Simulation summary

## β-salt of tartar, Ba incorporated on the K sublattice, site 4e at 0 0.33 0.25, in the growth that favours it most
r2SCAN with HSE06 band edges results
remark: further charges may be stable
ΔHf (EF = E_VBM + Eg/2): -0.18 eV

## PbUO2(SeO3)2 [Pmc21], C on O's site, site 4c at 0.35 0.35 0.61, in the growth that favours it most
r2SCAN with HSE06 band edges results
remark: further charges may be stable
ΔHf (EF = E_VBM + Eg/2): 4.71 eV

## cadmium silicon diphosphide chalcopyrite, Ce incorporated on the Cd sublattice, in the growth that favours it most
r2SCAN with HSE06 band edges results
ΔHf (EF = E_VBM + Eg/2): 1.75 eV

## rhombohedral tetraaluminium tricarbide, C-site vacancy, site 6c at 0 0 0.22, in the growth that favours it most
r2SCAN with HSE06 band edges results
remark: further charges may be stable
ΔHf (EF = E_VBM + Eg/2): 1.65 eV

## BeCdSn2As4 [I-4], O incorporated on the As sublattice, in the growth that favours it most
r2SCAN+rVV10 with HSE06 band edges results
ΔHf (EF = E_VBM + Eg/2): 3.42 eV

## anti-bixbyite trimagnesium dinitride, interstitial Li, in the growth that favours it most
r2SCAN with HSE06 band edges results
ΔHf (EF = E_VBM + Eg/2): -0.45 eV

## RbLiMoO4 [Cc], Mg on Li's site, in the growth that favours it most
r2SCAN with HSE06 band edges results
remark: further charges may be stable
ΔHf (EF = E_VBM + Eg/2): -0.21 eV

## ordered Hg0.5Cd0.25Zn0.25S [I-42m], Zn-site vacancy, in the growth that favours it most
r2SCAN with HSE06 band edges results
ΔHf (EF = E_VBM + Eg/2): 1.70 eV

## Pb3ZrTi2O9 [Pmm2], Bi incorporated on the Pb sublattice, site 1a at 0 0 0, in the growth that favours it most
r2SCAN with HSE06 band edges results
remark: further charges may be stable
ΔHf (EF = E_VBM + Eg/2): -0.15 eV

## vysotskite (palladium monosulfide), S-site vacancy, in the growth that favours it most
r2SCAN with HSE06 band edges results
remark: further charges may be stable
ΔHf (EF = E_VBM + Eg/2): 1.46 eV

## Rb2ZnH4 [Pnma], interstitial Zn, in equilibrium with the phases into which the crystal would decompose
r2SCAN with HSE06 band edges results
ΔHf (EF = E_VBM + Eg/2): 2.72 eV

## Bi3In5S12 [C2/m], Sn incorporated on the Bi sublattice, site 4i at 0.45 0 0.29, in the growth that favours it most
r2SCAN with HSE06 band edges results
ΔHf (EF = E_VBM + Eg/2): 0.37 eV

## Ag2HgGeS4 [I-42m], Ge-on-Hg antisite, in the growth that favours it most
r2SCAN with HSE06 band edges results
remark: further charges may be stable
ΔHf (EF = E_VBM + Eg/2): 0.84 eV

## Tl2SiS3 [P-1], Si-site vacancy, in the growth that favours it most
r2SCAN+rVV10 with HSE06 band edges results
ΔHf (EF = E_VBM + Eg/2): 0.76 eV

## α-zinc pyrovanadate, vanadium-site vacancy, in the growth that favours it most
r2SCAN with HSE06 band edges results
remark: further charges may be stable
ΔHf (EF = E_VBM + Eg/2): 5.56 eV

## BaNiO2 [Cmcm], Cl incorporated on the O sublattice, in the growth that favours it most
r2SCAN with HSE06 band edges results
ΔHf (EF = E_VBM + Eg/2): 2.60 eV

## Cu2GeSe3 [Cc], Nd on Cu's site, site 4a at 0 0.08 0, in the growth that favours it most
r2SCAN with HSE06 band edges results
remark: further charges may be stable
ΔHf (EF = E_VBM + Eg/2): 2.50 eV

## BaMoO3(SeO3) [P21/c], K incorporated on the Ba sublattice, in the growth that favours it most
r2SCAN with HSE06 band edges results
ΔHf (EF = E_VBM + Eg/2): 0.38 eV

## CsCa(N3)3·H2O [P-1], Cs vacancy, in equilibrium with the phases into which the crystal would decompose
r2SCAN with HSE06 band edges results
remark: further charges may be stable
ΔHf (EF = E_VBM + Eg/2): 2.20 eV

## YZnPO [R-3m], Zn-site vacancy, in the growth that favours it most
r2SCAN with HSE06 band edges results
ΔHf (EF = E_VBM + Eg/2): 0.21 eV

## Ca2Al2O5 [Fmmm], F on O's site, site 8f at 0.25 0.25 0.25, in the growth that favours it most
r2SCAN with HSE06 band edges results
remark: further charges may be stable
ΔHf (EF = E_VBM + Eg/2): -0.15 eV

## pseudowollastonite-type barium metagermanate, Cl incorporated on the O sublattice, site 8f at 0.22 0.41 0.39, in the growth that favours it most
r2SCAN with HSE06 band edges results
ΔHf (EF = E_VBM + Eg/2): 1.38 eV

## CdSbP [C2], S incorporated on the P sublattice, in the growth that favours it most
r2SCAN+rVV10 with HSE06 band edges results
ΔHf (EF = E_VBM + Eg/2): 1.04 eV

## bismuth oxyselenide [C2/c], F incorporated on the Se sublattice, in the growth that favours it most
r2SCAN+rVV10 with HSE06 band edges results
ΔHf (EF = E_VBM + Eg/2): -0.03 eV

## LaGaOS2 [Pbcm], N incorporated on the O sublattice, in the growth that favours it most
r2SCAN with HSE06 band edges results
remark: further charges may be stable
ΔHf (EF = E_VBM + Eg/2): 0.88 eV

## antifluorite dimagnesium germanide, C incorporated on the Ge sublattice, in the growth that favours it most
r2SCAN with HSE06 band edges results
ΔHf (EF = E_VBM + Eg/2): 1.71 eV

## BiSe2 [C2/m], O on Se's site, site 4i at 0.35 0 0.39, in the growth that favours it most
r2SCAN+rVV10 with HSE06 band edges results
ΔHf (EF = E_VBM + Eg/2): 0.69 eV

## M-yttrium orthotantalate, Mg incorporated on the Y sublattice, in the growth that favours it most
r2SCAN with HSE06 band edges results
remark: further charges may be stable
ΔHf (EF = E_VBM + Eg/2): 0.63 eV

## Dy3AgGeS7 [P63], Al incorporated on the Ge sublattice, in the growth that favours it most
r2SCAN with HSE06 band edges results
ΔHf (EF = E_VBM + Eg/2): 0.13 eV

## α-gallium mononitride, interstitial Cl, in the growth that favours it most
r2SCAN with HSE06 band edges results
remark: further charges may be stable
ΔHf (EF = E_VBM + Eg/2): 7.72 eV

## ordered Mg0.5Hg0.5SiP2 [I-4], Li incorporated on the Hg sublattice, in the growth that favours it most
r2SCAN with HSE06 band edges results
ΔHf (EF = E_VBM + Eg/2): 0.30 eV

## RbGe3As3 [Pnma], N incorporated on the As sublattice, site 4c at 0.12 0.25 0.42, in the growth that favours it most
r2SCAN+rVV10 with HSE06 band edges results
ΔHf (EF = E_VBM + Eg/2): 1.74 eV